Simulation summary

r²SCAN+rVV10 predicts that SnIrS4 [C2/m] has a net spin moment of 0.05 μ_B/atom. r2SCAN gives Co3Ni7 [C2/m] a net spin moment of 1.08 μ_B/atom. revTPSS predicts that TiNiSb [F-43m] has a net spin moment of 0.00 μ_B/atom. r2SCAN predicts that Ga2O7Ti2 [P-1] has a net spin moment of 0.00 μ_B/atom. r²SCAN+rVV10 predicts that Br6NaRb2Yb [Fm-3m] has a net spin moment of 0.00 μ_B/atom. r²SCAN+U gives Ba7YbW16O48 [Cm] a net spin moment of 0.00 μ_B/atom. r2SCAN predicts that BNZr4 [P4_122] has a net spin moment of 0.00 μ_B/atom. r²SCAN+rVV10 predicts that Bi2Ge2Hg [I4_1/amd] has a net spin moment of 0.00 μ_B/atom. r²SCAN+rVV10 predicts that Ag2Cl9Cs3Pu [P-3m1] has a net spin moment of 0.00 μ_B/atom. PBEsol predicts that CoCu2 [P-3m1] has a net spin moment of 0.50 μ_B/atom. r2SCAN gives V2FePt [P4/mmm] a net spin moment of 0.00 μ_B/atom. LDA+U predicts that the (001) surface of K2PuCl6 [C2/m] (12.0 Å film) has a net spin moment of 0.44 μ_B/atom. r2SCAN gives IrY2 [Pnma] a net spin moment of 0.00 μ_B/atom. r2SCAN gives Ag2RbTe2 [I4/mmm] a net spin moment of 0.00 μ_B/atom. BEEF-vdW predicts that the (100) face of CoRhRu [I4mm] (9.2-Å-thick slab) (remark: doubtful) has a net spin moment of 0.53 μ_B/atom. HSE06 gives GeSi3C4 [Pmc21] a net spin moment of 0.00 μ_B/atom. r2SCAN predicts that NaSi2 [P4132] has a net spin moment of 0.00 μ_B/atom. HSE06 gives AcCClN2 [P2_1/m] a net spin moment of 0.00 μ_B/atom. HSE06+D3 gives SnS [Pnma] a net spin moment of 0.00 μ_B/atom. r2SCAN predicts that ordered W0.5Mo0.5Cr7 [P4/mmm] has a net spin moment of 0.01 μ_B/atom. r²SCAN+U predicts that F8In2MoRb [C2/m] has a net spin moment of 0.25 μ_B/atom. r²SCAN+U predicts that HMn2O4 [Pm] has a net spin moment of 0.00 μ_B/atom. r2SCAN gives ScPt8P2 [C2/m] a net spin moment of 0.00 μ_B/atom. r2SCAN gives BaLa2Al2TiO9 [P3c1] a net spin moment of 0.00 μ_B/atom. r²SCAN+rVV10 predicts that AuCs3Pb2Sn2 [Pmmn] has a net spin moment of 0.00 μ_B/atom. r2SCAN predicts that ordered AlSb0.125As0.875 [F-43m] has a net spin moment of 0.00 μ_B/atom. r²SCAN+U predicts that CK2NiO7P [P2_1/m] has a net spin moment of 0.00 μ_B/atom. HSE06 gives O3TlV [Pbcm] a net spin moment of 0.00 μ_B/atom. r²SCAN+rVV10 gives Ag2F8V [C2/m] a net spin moment of 0.09 μ_B/atom. r²SCAN+rVV10 gives CeKS4V [P2_1/m] a net spin moment of 0.29 μ_B/atom. r2SCAN predicts that C3LuTa2 [C2/m] has a net spin moment of 0.00 μ_B/atom. r2SCAN gives Au2Rh3Th [P-3m1] a net spin moment of 0.00 μ_B/atom.